Calculated properties

Calculations on In3BN3P [P3m1] with MACE-MPA-0 (machine-learned potential) yield a lowest optical-branch frequency at the BZ center (negative for an imaginary mode) of 46.82 cm⁻¹.
Calculations on PdPtHfZn [F-43m] with SevenNet-l3i5 (machine-learned potential) yield a lowest optical-branch frequency at the BZ center (negative for an imaginary mode) of 78.53 cm⁻¹.
Calculations on Y2TeS [R3m] with r2SCAN meta-GGA yield a lowest optical-branch frequency at the BZ center (negative for an imaginary mode) of 123.4 cm⁻¹.
Calculations on Al3Ga4P3Sb4 [R3m] with SevenNet-l3i5 (machine-learned potential) yield a lowest optical-branch frequency at the BZ center (negative for an imaginary mode) of 30.24 cm⁻¹.
With HSE12s, we obtain for Nb2Ir2GaBi [I-42d] a lowest optical-branch frequency at the BZ center (negative for an imaginary mode) of 87.88 cm⁻¹.
Calculations on Zn3CdMgSe5 [R3m] with r2SCAN meta-GGA yield a lowest optical-branch frequency at the BZ center (negative for an imaginary mode) of 28.92 cm⁻¹, a one-third of the trace of the high-frequency dielectric tensor of 5.935 and a long-wavelength refractive index n_∞ averaged over polarisation directions of 2.436.
Calculations on Na2HgSiS4 [I-42m] (on the lattice of Ag2HgSiS4) with PET-OMat-S (machine-learned potential) yield a lowest optical-branch frequency at the BZ center (negative for an imaginary mode) of 26.94 cm⁻¹.